UCu₂Ge₂ (I4/mmm), (103) face, top layer Cu, then Ge | r2SCAN meta-GGA | tensile surface stress averaged over directions 0.8 N/m
MgCdGe2As4 (I-4), at 3 GPa | WC | calculated smallest direct gap 0.457 eV
CaCd₃O₄ (Pm3̄m) | r²SCAN shifted to the HSE06 gap | refractive index at long wavelengths 2.16 | electronic permittivity 4.67 | refractive index at 589 nm 2.29 | onset of direct absorption at 1 per μm 2.44 eV | calculated onset above band gap 1.21 eV | onset of direct absorption at 10 per μm 3.38 eV
CsNaGa2H8 (R-3) | r2SCAN meta-GGA | electrons per atom (filled shells, Cs 5p) 6.0 | band centre from the valence band top (filled shells, Cs 5p) -6.31 eV | electrons per atom (filled shells, Ga 4s) 0.9 | band centre from the valence band top (filled shells, Ga 4s) -5.05 eV | electrons per atom (filled shells, Ga 4p) 2.1 | band centre from the valence band top (filled shells, Ga 4p) -0.60 eV
KV₃Se₃ (P2₁/m) | r2SCAN meta-GGA | density 4.46 g/cm³ | energy above competing phases 21 meV/atom | cohesive energy 4.22 eV/atom | states at Fermi level 0.33 per eV per atom
LuHfTaO₆ (Pc), (010) face | HSE06, as a correction to r²SCAN | surface electron affinity by HSE06 3.68 eV | surface ionisation energy by HSE06 8.70 eV
CaLa₅Ga₆ (Cmmm) | r2SCAN meta-GGA | unscreened plasma energy of free electrons 3.39 eV | least unscreened plasma energy over polarisations 3.18 eV | lowest plasmon 11.27 eV | plasmonic quality −ε1/ε2 at 633 nm 0.21 | sunlight absorbed by an opaque piece 38 % | daylight through a 10 nm film 17 %
Cs₂AuI (Fm3̄m) | LDA (VWN) | hole mass (harmonic mean over directions) 1.109 m_e
Y₄AgSe₃ (Cmmm) | r2SCAN meta-GGA | shear modulus 32.8 GPa | Young's modulus 85.7 GPa | Poisson ratio 0.31 | density 5.91 g/cm³ | hydrostatic bulk modulus 73.6 GPa | universal anisotropy index 2.1
amorphous Al₄₀O₆₀ (at.%), Sb_{Al}, arithmetic mean over sites | HSE06 hybrid DFT (remark: this method failed its lab check; a learned potential made the glass) | transition level above valence band (+2/+1) 2.52 eV | transition level below conduction band (+2/+1) 2.95 eV | transition level above valence band (+1/0) 1.74 eV | transition level below conduction band (+1/0) 3.72 eV | transition level above valence band (0/-1) 4.95 eV | transition level below conduction band (0/-1) 0.51 eV
AgAu4Sn (C2/m) | r2SCAN meta-GGA | field gradient Vzz (Ag) 3.38 ×10²¹ V/m² | field gradient's asymmetry (Ag) 0.04 | field gradient Vzz (Sn) -3.62 ×10²¹ V/m² | field gradient's asymmetry (Sn) 0.56
Ca2Ir4Ge3Sb (P-4m2) | r2SCAN meta-GGA | mean Bader basin volume (Ca) 13.3 Å³ | mean Bader basin volume (Ir) 23.8 Å³ | mean Bader basin volume (Ge) 15.6 Å³ | mean Bader basin volume (Sb) 19.2 Å³
tetragonal GeP (I4mm), (110) surface, 7.5 Å film | DFT (PBEsol) | density of states within about 0.2 eV of the Fermi level 0.409 states/eV per atom
Pb₁₅TiO₁₇ (Pmm2) | r²SCAN+rVV10 | formation energy -1.47 eV per atom
Sr₂Pd₆AlAs (R3̄m) | r2SCAN meta-GGA | interband ε2 (0.5 eV) 39 | interband ε2 (0.75 eV) 46 | interband ε2 (1 eV) 41 | interband ε2 (1.25 eV) 29 | interband ε2 (1.5 eV) 22 | interband ε2 (2 eV) 16
1L-PtSSe/1L-WS₂ | HSE06 with r²SCAN's spin-orbit shift | calculated lower sheet's gap 2.044 eV | calculated upper sheet's gap 2.111 eV
R32 Ni3Se2(01-12) on Fddd Sc2Te3(001) | r²SCAN+rVV10 | shortest distance across 2.60 Å | interface dipole 0.172 eV
YbOs₂Si₂ (I4/mmm) | r2SCAN meta-GGA | field gradient Vzz (Si) 1.75 ×10²¹ V/m² | field gradient's asymmetry (Si) 0.01
Mg2CoZnCu2 (C2/m) | PET-OMat-S (machine-learned potential) | volume 14.4 Å³ per atom
CsRbOsF6 (P312) | r2SCAN meta-GGA | site moments (Os) 1.03 μB
Na₂CrZr₂Se₆ (C2/m) | r2SCAN meta-GGA | mean spins with what they induce (Cr) 3.9 μB
Sn₄GeTe₄Se (R3m), holes | r²SCAN + SOC (remark: The undoped crystal's own electrons and holes change the coefficient by 10 μV/K or more up to 10¹⁸ per cm³ at 300 K, up to 10¹⁹ at 600 K and up to 10²⁰ at 900 K, and the second set's often at heavier doping and lower temperature too. Those values, of which some even have their sign reversed, hang on the gap, and on giving electrons and holes the same relaxation time. r2SCAN usually makes a gap too narrow. HSE06 gives these bands a gap of 0.17 eV) | Seebeck coefficient at 900 K (doping 1e+19 per cm³) 39 μV/K | Seebeck coefficient at 900 K (doping 1e+20 per cm³) 185 μV/K | Seebeck coefficient at 900 K (doping 1e+21 per cm³) 85 μV/K
AuCu₂In₂ (I4mm) | HSE06 hybrid DFT | calculated band gap 0.00 eV
Hf₃TiRh₄As₄ (P4̄3m) | r²SCAN+rVV10 | hole mass (harmonic mean over directions) 0.332 m_e | energy of mixing from TiRhAs and HfRhAs in the F-43m structure 5.784 meV/atom
SrIrSi (P2₁3) | r2SCAN meta-GGA | plasma frequency 3.52 eV | rms Fermi velocity 3.79 ×10⁵ m/s | resistivity times mean free path 17.4 ×10⁻¹⁶ Ω m²
MgHfPd₂Ga₂ (P3̄m1) | r2SCAN meta-GGA | formation energy -0.62 eV per atom
BaGaAlTe4 (P4/nbm), Si on Ga's site | r²SCAN+rVV10 with HSE06 band edges | transition level above valence band (+1/0) 1.55 eV | transition level below conduction band (+1/0) 0.12 eV
lutetium pyrogermanate (C2/m), Vac_{Ge}⁰, 33-atom simulation cell, with respect to the elemental phases | HSE06 hybrid DFT (remark: doubtful: it includes the strain energy of another functional's geometry) | formation energy 12.28 eV
Ta₄CoZn (P4/mcc) | r2SCAN meta-GGA (remark: metallic, and in good metals electrons carry most of the heat) | bulk over shear modulus 2.09 | longitudinal sound speed 4.82 km/s | transverse sound speed 2.61 km/s | mean sound speed 2.91 km/s | Debye temperature 344 K | minimum lattice thermal conductivity 0.88 W/(m K)
La₅Sc₄Sn₄ (I4/m) | r2SCAN meta-GGA | sizes of spin moments (with spin-orbit coupling, La) 0.33 μB | sizes of spin moments (with spin-orbit coupling, Sc) 0.33 μB | net spin moment (with spin-orbit coupling) 6.12 μB per formula unit
Li4HF3 (Pm-3m) | TPSSh | calculated band gap 8.34 eV
RbMgAuSe₂ (Cmme), calculated at 300 K | r²SCAN+rVV10 | median speed (heat carriers along the best direction) 1.4 km/s | median lifetime (heat carriers along the best direction) 1.1 ps